CaPt2Sn (space group P4/mmm) by vdW-DF3-opt2 -> volume of the conventional unit cell 76.12 Å³, number of atoms in the cell 4
MgZnSiO$_{4}$ (space group Imma) by r²SCAN -> volume of the conventional unit cell (Z = 4) 267.7 Å³
C4H8ErNO8 (space group P21) by r²SCAN+rVV10 -> volume of the conventional unit cell (44 atoms) 409.6 Å³
rutile MnF2 (space group P42/mnm) by r²SCAN+U+rVV10 -> volume of the conventional unit cell 78.36 Å³, number of atoms in the cell 6
V$_{3}$S$_{2}$Te$_{4}$ (space group P3m1) by rev-vdW-DF2 -> volume of the conventional unit cell 202.8 Å³, number of atoms in the cell 9, volume per atom 22.54 Å³
TeO$_{2}$ (space group Fdd2) by r²SCAN (remark: doubtful: it relaxed to a cell whose proportions differ from the given one's by over 8%) -> volume of the conventional unit cell 380.1 Å³, number of atoms in the cell 24
cubic LaScO$_{3}$ by GGA-PBEsol -> volume of the conventional unit cell (5 atoms) 65.39 Å³
AlCrP$_{2}$O$_{2}$N$_{4}$ (space group P$\bar{1}$) by r²SCAN -> volume of the conventional unit cell 182.0 Å³, number of atoms in the cell 20
Al$_{6}$B$_{2}$N$_{2}$As$_{5}$P (space group P1) by GGA-PBEsol (remark: doubtful: it relaxed to a cell whose proportions differ from the given one's by over 8%) -> volume of the conventional unit cell 269.6 Å³, number of formula units Z 1
BNH (space group P3m1) by r²SCAN+D4 -> volume of the conventional unit cell 35.64 Å³, number of formula units Z 2
KP$_{3}$I$_{4}$ (space group P$\bar{1}$) by r²SCAN -> volume of the conventional unit cell 609.8 Å³, number of atoms in the cell 16, volume per atom 38.11 Å³
Ca4Ni3C5 (space group C2/m) by r²SCAN -> volume of the conventional unit cell 372.2 Å³, number of atoms in the cell 24, volume per atom 15.51 Å³
cubic Sr2NbIrO6 (space group Fm-3m) by r²SCAN -> volume of the conventional unit cell (Z = 4) 510.9 Å³
V$_{2}$InC (space group P6$_{3}$/mmc) by MS-PBEl -> volume of the conventional unit cell 106.3 Å³, number of atoms in the cell 8
Ag$_{2}$PdAl (space group P2$_{1}$) by r²SCAN -> volume of the conventional unit cell 1272 Å³, number of formula units Z 20, volume per atom 15.90 Å³
Zr$_{2}$Ni$_{2}$InBi (space group I$\bar{4}$2d) by r²SCAN+rVV10 -> volume of the conventional unit cell 466.1 Å³, number of formula units Z 4, volume per atom 19.42 Å³
face-centered cubic Al by GGA-PBE -> volume of the conventional unit cell 66.06 Å³, number of atoms in the cell 4, volume per atom 16.52 Å³
Ru$_{5}$Pt$_{2}$Ni (space group R$\bar{3}$m) by r²SCAN -> volume of the conventional unit cell (hexagonal axes, 24 atoms) 339.6 Å³
MoCr$_{4}$Zn (space group F$\bar{4}$3m) by HSE -> volume of the conventional unit cell 297.1 Å³, number of formula units Z 4, volume per atom 12.38 Å³
IrCo$_{2}$GeSi$_{2}$ (space group P4mm) by GGA-PBEsol -> volume of the conventional unit cell 71.06 Å³, number of formula units Z 1, volume per atom 11.84 Å³
Ti$_{3}$AlN$_{4}$ (space group Pm$\bar{3}$m) by PET-OMAD-S (machine-learned potential) -> volume of the conventional unit cell 73.31 Å³, number of formula units Z 1
4Hb-TaS$_{2}$ by vdW-DF3-opt1 -> volume of the conventional unit cell 224.4 Å³, number of atoms in the cell 12
HfZrO4 (space group I41/a) by r²SCAN+SOC -> volume of the conventional unit cell 268.7 Å³, number of atoms in the cell 24
MoAu3P2 (space group P-6m2) by r²SCAN+rVV10 -> volume of the conventional unit cell (6 atoms) 102.5 Å³
Hf$_{3}$Cu$_{4}$Ga$_{2}$ (space group P$\bar{6}$2m) by PET-OMAD-S (machine-learned potential) -> volume of the conventional unit cell 137.9 Å³, number of atoms in the cell 9
SrCu2O2 (space group I41/amd) by HSE -> volume of the conventional unit cell 296.0 Å³, number of formula units Z 4, volume per atom 14.80 Å³
CaAl$_{2}$Sb (space group P4/mmm) by SevenNet-l3i5 (machine-learned potential) -> volume of the conventional unit cell (4 atoms) 91.25 Å³, volume per atom 22.81 Å³
HfSeTe (space group P2$_{1}$/m) by PBE+D3(BJ) -> volume of the conventional unit cell (Z = 2) 162.1 Å³
IrAl$_{3}$ (space group C2/m) by CHGNet 0.3.0 (machine-learned potential) -> volume of the conventional unit cell (8 atoms) 118.8 Å³
Zr$_{4}$RuRh (space group P4/mmm) by WC -> volume of the conventional unit cell (Z = 1) 112.2 Å³
coloradoite (HgTe) by RPBE -> volume of the conventional unit cell 308.4 Å³, number of atoms in the cell 8
BaCu$_{5}$As$_{3}$ (space group Cmcm) by r²SCAN -> volume of the conventional unit cell 619.2 Å³, number of formula units Z 4, volume per atom 17.20 Å³